DFT results

Formula	Space group	System	Functional	Remark	Result
Fe2PdS4	C2/c	-	r2SCAN+rVV10	-	ΔE_f -0.43 eV/atom
Cl8Hg2MnRb	P-1, #2	-	r2SCAN+U+rVV10	-	atomic volume 26.0 Å3/atom
YSc3Pt2	Pmc21	-	DFT (r2SCAN)	-	intraband plasma frequency 1.85 eV; root mean square (RMS) electron velocity on the Fermi surface 1.71 ×10⁵ m/s; ρλ 26.8 ×10⁻¹⁶ Ω m²; minimum plasma frequency 1.52 eV; largest intraband plasma frequency 2.14 eV; ρλ product along the best axis 20.3 ×10⁻¹⁶ Ω m²
Ba2BrN2	C2/c, #15	-2.4% uniaxial strain along [100]	HISS	-	atomic volume 24.6 Å3/atom
CuAl2 on AlGaSb2(001)	-	-	r2SCAN with HSE06 band edges	this method failed its lab check	Schottky barrier to the conduction band 0.47 eV; Schottky barrier to the valence band 0.38 eV
Al2CdIr2MgRh2	P-4m2, #115	-	hybrid DFT (HSE06)	doubtful	N(E) within ~0.4 eV of E_F 0.199 states/eV per atom
AlAsIn3N3	Pm, #6	neutral missing In atom (site 3 of 3), 32-atom cell	DFT (r2SCAN)	-	average outward breathing displacement of the defect's nearest neighbours 0.221 angstrom; largest host-atom relaxation distance 0.597 angstrom
Ga3Zn	Pm-3m, #221	-	DFT (r2SCAN)	-	Zn 3d electron count per atom (filled states) 10; E_F-referenced center of mass of the occupied Zn 3d partial DOS -7.76 eV; Ga 4s electron count per atom (filled states) 1.3; E_F-referenced center of mass of the occupied Ga 4s partial DOS -5.55 eV; Ga 4p electron count per atom (filled states) 2.1; E_F-referenced center of mass of the occupied Ga 4p partial DOS -4.48 eV
C4H16B10	C2/c, #15	-	r2SCAN+rVV10	-	electron DOS effective mass 1.3 m_0; conduction band effective density of states N_c at room temperature 3.9e+19 cm⁻³; energy distance from the lowest conduction band to the next 0.32 eV; effective mass of holes 13 m_0; hole DOS effective mass 11 m_0; valence-band effective DOS at room temperature 8.7e+20 cm⁻³
SrCuZnGa2	I-4m2	-	r2SCAN+SOC	-	ΔE_f -0.36 eV/atom
K3Pr2Se6Sm	C2/m, #12	-	hybrid DFT (HSE06)	4f levels left out	calculated minimum direct energy gap 3.05 eV
Sr6Pd5O15	C2	O vacancy, site 4c at 0.14 0.85 0.85	r2SCAN with HSE06 band edges	-	charge-state transition level (0/−1) referenced to the VBM 1.72 eV; charge-state transition level (0/−1) under the CBM 0.83 eV
CuGaSiTe4	I-4	-	MACE-MPA-0 (machine-learned potential)	-	Hill-averaged shear modulus G_H 17.61 GPa; Hill Young's modulus E_H 44.71 GPa; second-order elastic constant C11 47.18 GPa; second-order elastic constant C12 19.91 GPa; second-order elastic constant C13 27.48 GPa; second-order elastic constant C33 48.68 GPa
F7K2Te	C2/c, #15	-	r2SCAN shifted to the HSE06 gap	-	calculated energy difference ΔE (absorption onset minus band gap) 0.10 eV; photon energy hν at the 10 per micron onset of direct absorption 1.70 eV; absorption coefficient at 589 nm from direct transitions 0.00 per μm; ideal solar cell efficiency for a 0.5 μm thick absorber with direct absorption only 5.1 %
Cl6CrCsIn2	Pmn2_1, #31	-	r2SCAN+U+rVV10	-	magnitude of C_Q(In) 64.9 MHz; highest In NQR frequency 10.6 MHz; Cr-site V_zz 1.89 ×10²¹ V/m²; EFG asymmetry parameter η at the Cr site 0.07; magnitude of C_Q(Cr) 6.84 MHz; highest Cr NQR frequency 3.42 MHz
C12H9Cl4N2O2	P-1, #2	-	r2SCAN+rVV10	-	C 2p electron count per atom (filled states) 2.4; centroid of the occupied C 2p PDOS (E_VBM = 0) -6.14 eV; H 1s electron count per atom (filled states) 0.6; centroid of the occupied H 1s PDOS (E_VBM = 0) -6.94 eV; O 2p electron count per atom (filled states) 4.6; centroid of the occupied O 2p PDOS (E_VBM = 0) -3.94 eV
O5SeW	Cc, #9	-	DFT (r2SCAN)	without LO-TO splitting	maximum zone-center phonon frequency (no LO-TO splitting) 1029 cm-1
O7Tm2V2 pyrochlore	-	-	r2SCAN+U	without LO-TO splitting	maximum zone-center phonon frequency (no LO-TO splitting) 766 cm-1
BaGa2Sn2Sr2	Immm, #71	-	DFT (r2SCAN)	-	Im ε_inter at ħω = 0.5 eV 2.9; Im ε_inter at ħω = 0.75 eV 4.8; Im ε_inter at ħω = 1 eV 9.4; Im ε_inter at ħω = 1.25 eV 12; Im ε_inter at ħω = 1.5 eV 13; Im ε_inter at ħω = 2 eV 15
C10H17AuCuN6O	P-1	-	r2SCAN+rVV10	-	absolute value of the spin moment μ_S at the Cu site (SOC included) 0.63 μ_B
a-SiO2 with a Ga3Pt overlayer	-	-	r2SCAN with HSE06 band edges	a learned potential made the glass; doubtful	Schottky barrier to the valence band 4.91 eV
orthorhombic Co2Si(101)/hexagonal BN(0001)	-	-	r2SCAN+rVV10 with HSE06 band edges	this method failed a lab check: a barrier's change between two metals on one substrate	Schottky barrier to the conduction band 2.58 eV; Schottky barrier to the valence band 2.93 eV
F3OSb	P-1, #2	valence-band holes	HSE06 + spin-orbit coupling	The holes are so heavy that they may hop rather than move in bands, which the calculation assumes	peak thermoelectric power factor per relaxation time at room temperature 5.1 ×10¹⁰ W/(m K² s); peak thermoelectric power factor per relaxation time at 600 K 5.7 ×10¹⁰ W/(m K² s); peak thermoelectric power factor per relaxation time at 900 K 5.4 ×10¹⁰ W/(m K² s)
strontium zirconium oxide	R3c, #161	-	HSE06+BSE	-	E_b (lowest direct exciton) 0.591 eV; n(589 nm) with excitonic effects 2.115
Rh2YZr2	I4/mmm, #139	-	DFT (r2SCAN)	-	magnetization M 0.00 μB per atom
In12MgSr3	P4/mmm, #123	-	DFT (r2SCAN)	metallic, and in good metals electrons carry most of the heat	Pugh's ductility index (B/G) 1.78; longitudinal sound velocity 2.94 km/s; sound velocity v_T (shear mode) 1.66 km/s; Debye sound velocity v_D 1.85 km/s; T_Debye 182 K; minimum lattice thermal conductivity κ_min 0.38 W/(m·K)
KAsF6	R-3m	O on F's site	r2SCAN with HSE06 band edges	-	unpaired-spin count for q = +2 1; unpaired-spin count for q = 0 1; unpaired-spin count for q = -1 0.00
Ge2IrLaRh	I-4m2, #119	Ir-193 Mossbauer data	DFT (r2SCAN)	-	iridium isomer shift referenced to metallic iridium -0.47 mm/s
AtBa2C2	C2/c, #15	-	r2SCAN+rVV10	-	reflectance at a wavelength of 450 nm 8 %; reflectance at a wavelength of 550 nm 9 %; reflectance at a wavelength of 633 nm 15 %; reflectance at a wavelength of 650 nm 17 %
Ca3Y2Ge5	Cmcm	-	DFT (r2SCAN)	-	crystallographic density D_x 4.63 g cm⁻³; energy above the convex hull of competing phases 9 meV/atom; cohesive energy (E_coh) 4.22 eV/atom; DOS at E_F 0.35 per eV per atom
Cs3ErO8P2	P-3m1, #164	-	DFT (r2SCAN)	-	hole effective mass in the ab plane 7.3 m_0; hole effective mass along the c axis 3.8 m_0
DyNa2Se4Tm	P2/m, #10	-	r2SCAN+rVV10	-	electron DOS effective mass 1.1 m_0; conduction band effective density of states N_c at room temperature 2.8e+19 cm⁻³; energy distance from the lowest conduction band to the next 0.01 eV; effective mass of holes 0.71 m_0; hole DOS effective mass 1.4 m_0; valence-band effective DOS at room temperature 4.3e+19 cm⁻³